{"formula": "tetragonal Ag2MgSnS4", "sg": "I-4", "xc": "r²SCAN", "cell volume per atom [Å3/atom]": 23.9}
{"formula": "RhCuTe4", "sg": "P2/m", "xc": "MS-B86bl", "DOS near E_F (about ±0.2 eV) [states/eV per atom]": 0.331}
{"formula": "hexagonal thallium(I) arsenate (Tl3AsO4)", "sg": "P63", "case": "electrons", "xc": "HSE06+SOC", "thermoelectric power at room temperature and a carrier density of 1e+18 cm⁻³ [μV K⁻¹]": -433, "thermoelectric power at room temperature and a carrier density of 1e+19 cm⁻³ [μV K⁻¹]": -258, "thermoelectric power at room temperature and a carrier density of 1e+20 cm⁻³ [μV K⁻¹]": -170, "thermoelectric power at room temperature and a carrier density of 1e+21 cm⁻³ [μV K⁻¹]": -64}
{"formula": "cubic ScMgPd2", "sg": "Fm-3m", "xc": "r²SCAN", "remark": "metallic, and in good metals electrons carry most of the heat", "bulk/shear modulus ratio": 3.29, "speed of longitudinal sound waves [km s⁻¹]": 4.76, "S-wave velocity V_S [km s⁻¹]": 2.21, "Debye sound velocity v_D [km s⁻¹]": 2.49, "T_D [K]": 289, "minimal lattice thermal conductivity (k_min) [W/m-K]": 0.78}
{"formula": "trigonal Hf4Sb2AsP", "sg": "P-3m1", "xc": "HSE06", "DOS near E_F (about ±0.2 eV) [states/eV per atom]": 0.178}
{"formula": "tetragonal Ag2InGaSe4", "sg": "I-4", "xc": "HSE06+D3", "magnetic moment [μB/atom]": 0.00}
{"formula": "orthorhombic Mo2FeAl4B2", "sg": "Pmmn", "xc": "r²SCAN", "cell volume per atom [Å3/atom]": 12.0}
{"formula": "monoclinic Rb2AgTlF6", "sg": "C2/m", "xc": "HSE06", "cell volume per atom [Å3/atom]": 18.8}
{"formula": "BiPtSe", "sg": "P213", "xc": "r²SCAN", "E_f [eV/atom]": -0.39}
{"formula": "Ba2CaPd4Sn3", "sg": "P-4m2", "xc": "r²SCAN", "DOS at the Fermi level [per eV per atom]": 0.62}
{"formula": "rhombohedral TlTi2(PO4)3", "sg": "R-3c", "xc": "HSE06", "E_f [eV/atom]": -2.57}
{"formula": "NbNi2Ag", "sg": "P4/mmm", "xc": "RPA@r2SCAN", "E_f [eV/atom]": 0.03}